DFT results

A pair made of a Si-on-Hf antisite defect and a Si-on-Hf antisite defect in zircon-type hafnium silicate was studied in HSE (remark: Si_Hf–Si_Hf(+4) may not be converged), where its μ$_{spin}$(q = +4) equals 4 μ_B.

Within r2SCAN+rVV10, U$_{2}$O$_{3}$Br$_{4}$ (C2/m) is found to have a distance to the convex hull of 35 meV atom⁻¹, a cohesive energy of the solid of 5.34 eV/atom, a density of 5.48 g/cm^3 and a ΔE$_{f}$ with SOC of -2.431 eV/atom.

BaPdThSe$_{3}$ (Cmcm) was studied in r2SCAN+rVV10 shifted to the HSE06 gap, where its calculated onset energy in excess of the band gap E$_{g}$ equals 0.47 eV, its direct absorption onset at α = 10 μm⁻¹ equals 2.65 eV, its direct contribution to the absorption coefficient at 589 nm equals 3.7 per μm and its ideal solar cell efficiency for a 0.5 μm thick absorber with direct absorption only equals 19.9 %.

Within r²SCAN, Hf2Zr13 (P-1) is found to have a density of states at the Fermi energy including spin-orbit interaction of 0.84 per eV per atom and a cohesive energy including spin-orbit coupling of 5.62 eV/atom.

Within r²SCAN, Sr2Ir3Sn (R-3m) is found to have a closest Ir–Sn contact distance of 2.73 angstrom and a closest Sr–Ir contact distance of 3.20 angstrom.

a-Si–Zn–O (32.2 at.% Si, 1.7 at.% Zn and 66.1 at.% O) was studied in r2SCAN with HSE06's shift (remark: a learned potential made the glass), where its calculated Tauc gap equals 6.971 eV and its n (λ = 633 nm) equals 1.482.

Within r2SCAN+U, nickel sulfate (NiSO$_{4}$) (Pmn2$_{1}$) is found to have a distance to the convex hull of 49 meV atom⁻¹ and a density of 4.09 g/cm^3. In experiments on NiSO4 (orthorhombic (I), Cmcm), the density is 4.01 g/cm³ (X-ray density, X-ray diffraction).

Within r²SCAN, La$_{4}$Pt$_{3}$Au$_{5}$ (Pm) is found to have a La 5d electron count per atom (filled states) of 2.1, an occupied La 5d band center relative to the Fermi level of -3.02 eV, a La 4f electron count per atom (filled states) of 0.2, an occupied La 4f band center relative to the Fermi level of -2.58 eV, a Pt 5d electron count per atom (filled states) of 9.0 and an occupied Pt 5d band center relative to the Fermi level of -3.14 eV.

Ba2BiInSe5 (Cmc21) (at 300 K) was studied in r2SCAN+rVV10, where its lattice contribution to the thermal conductivity equals 1.2 W/mK, its lattice thermal conductivity κ$_{l}$ in the absence of isotopic disorder equals 1.3 W/mK, its phonon thermal conductivity for a grain size of 100 nm equals 0.97 W/mK, its lattice thermal diffusivity α$_{L}$ equals 0.93 mm²/s, its constant-volume volumetric heat capacity ρc_v equals 1.33 MJ/(m³ K) and its anharmonic phonon line width in % of frequency (heat-capacity-weighted average) equals 2.2.

Ca3Si4P6 (P21/m) was studied in r²SCAN, where its electron effective mass m* equals 0.56 m_0.

Within r²SCAN, HfZr$_{5}$C$_{6}$ (C2/m) is found to have a ρ(300 K) of 17.4 micro-ohm cm.

Within r2SCAN+U, Mn3Ti3Sb2O16 (P1) is found to have a hole effective mass m$_{h}$* at 9° from the (100) normal of 2.5 m_0, a hole mass m$_{h}$ at 28° off the b-axis of 5.2 m_0 and a hole mass 7° off [01$\bar{1}$] of 9.2 m_0.

Within r²SCAN, Ca3Au2Sn (P4/mmm) is found to have a V$_{zz}$(Sn) of -18.4 ×10²¹ V/m² and a Sn-site field-gradient asymmetry parameter of 0.00.

Sr$_{3}$Al$_{2}$NpO$_{9}$ (P$\bar{3}$m1) was studied in r2SCAN shifted to the HSE06 gap, where its refractive index extrapolated to infinite wavelength equals 2.04, its ε$_{inf}$ equals 4.16, its 589 nm refractive index equals 2.11, its long-wavelength birefringence equals 0.050, its optical anisotropy Δn (589 nm) equals 0.061 and its constringence equals 18.

Fe substituting for Ga (4-fold site) in Ga2Al4N3P3 (Cm) (1 in 4) was studied in HSE (remark: doubtful: it includes the strain energy of another functional's geometry), where its ΔE$_{sub}$ equals 0.95 eV.

Within r²SCAN, TaB6 (P-3m1) is found to have a density of 7.00 g/cm^3, a formation energy ΔE$_{cp}$ relative to the most competing phases of 154 meV atom⁻¹, a cohesive energy of the solid of 6.63 eV/atom and a Fermi-level density of states of 0.18 per eV per atom.

Within r²SCAN, LaZnPO (R$\bar{3}$m) is found to have a C$_{11}$ of 181 GPa, a C$_{12}$ of 68.5 GPa, a C$_{13}$ of 53.9 GPa, a C$_{33}$ of 173 GPa, a C$_{44}$ of 48.1 GPa and a C$_{14}$ of 2.4 GPa.

Electron transport in gold(I) fluoride (AuF) (P2$_{1}$/m) was studied in HSE06 + spin-orbit coupling, where its Seebeck coefficient α for a doping density of 1e+18/cm³ at 600 K equals 130 uV/K, its Seebeck coefficient α for a doping density of 1e+19/cm³ at 600 K equals 13 uV/K, its Seebeck coefficient α for a doping density of 1e+20/cm³ at 600 K equals -277 uV/K and its Seebeck coefficient α for a doping density of 1e+21/cm³ at 600 K equals -138 uV/K.

Ca2Cu3O5 (Cmmm) was studied in r²SCAN, where its max. atomic-sphere spin moment m$_{s}$ equals 0.51 μ_B.

Sc$_{2}$Mg$_{2}$Zn (I4/mmm) was studied in r²SCAN, where its scandium 3d density of states at the Fermi energy per eV per scandium atom equals 1.22 and its zinc 3d density of states at the Fermi energy per eV per zinc atom equals 0.018.

Within r²SCAN, Y4PdPt3 (Pmm2) is found to have an E$_{form}$ of -1.24 eV/atom.

Within r²SCAN, Mg$_{2}$Zn$_{2}$Ga (Immm) is found to have an interband ε$_{2}$ at 0.5 eV of 31, an interband ε$_{2}$ at 0.75 eV of 31, an interband ε$_{2}$ at 1 eV of 56, an interband ε$_{2}$ at 1.25 eV of 32, an interband ε$_{2}$ at 1.5 eV of 36 and an interband ε$_{2}$ at 2 eV of 37.

Holes in SrPdSi (P2$_{1}$3) was studied in HSE06 + spin-orbit coupling, where its Seebeck coefficient α for a doping density of 1e+18/cm³ at 900 K equals 25 uV/K, its Seebeck coefficient α for a doping density of 1e+19/cm³ at 900 K equals 25 uV/K, its Seebeck coefficient α for a doping density of 1e+20/cm³ at 900 K equals 25 uV/K and its Seebeck coefficient α for a doping density of 1e+21/cm³ at 900 K equals 27 uV/K.

NbRhP (Pnma) was studied in r²SCAN, where its V$_{zz}$(Nb) equals -4.44 ×10²¹ V/m², its Nb-site field-gradient asymmetry parameter equals 0.22, its magnitude of C$_{Q}$(Nb) equals 34.4 MHz, its highest pure quadrupole resonance frequency of niobium equals 5.70 MHz, its V$_{zz}$(Rh) equals 1.82 ×10²¹ V/m² and its Rh-site field-gradient asymmetry parameter equals 0.17.

Tl2Au2UTe4 (thallium gold uranium telluride) (C2/m, no. 12) was studied in r2SCAN+rVV10, where its average Tl Bader charge equals 0.50 e, its average Au Bader charge equals -0.29 e, its average U Bader charge equals 1.73 e and its average Te Bader charge equals -0.54 e.

dihafnium silicide (Hf$_{2}$Si) (I4/mcm) was studied in r²SCAN, where its average interband contribution to Im(ε) in the 800–2500 nm range equals 26.

Within r²SCAN, Hf$_{3}$NbZn$_{8}$ (P3m1) is found to have a calculated bandgap energy of 0.00 eV.

Within r²SCAN, NbPt (P4/nmm) is found to have a bulk modulus of 226 GPa.

Within r²SCAN, stage-1 potassium graphite is found to have a ħω_p of 4.2 eV, a root-mean-square Fermi velocity of 0.63 ×10⁶ m/s, an Allen–Dynes logarithmically averaged phonon energy of 66 meV, a λ-weighted rms phonon frequency √⟨ω²⟩ of 120 meV, an electron-phonon coupling constant λ times mean square phonon energy of 6600 meV² and a λ-weighted median phonon energy of 120 meV. Measurements on it find a plasma energy of 5.8 eV (unscreened, graphite intercalation compound, EELS).

Within LDA, Pb$_{5}$SnS$_{5}$Te (P3m1) (-1% biaxial strain parallel to (0001)) is found to have a DOS within ~0.4 eV of E$_{F}$ of 0.065 states/eV per atom.

Ti2SnS5Se (P3m1) (on the lattice of Hf2SnS5Se) was studied in r2SCAN+D3(BJ), where its ⟨d$_{NN}$⟩ equals 2.520 angstrom and its average of the 6 shortest interatomic distances from the Ti site equals 2.506 angstrom.

Within r2SCAN+rVV10 and r2SCAN, indium dibromide (InBr$_{2}$) (Pnna) is found to have a frequency of the most intense IR-active phonon of 221 cm^-1, a maximum IR mode intensity of 55.2 km/mol, a sum of IR intensities of 295 km/mol and an ω$_{LO}$,max of 248 cm^-1.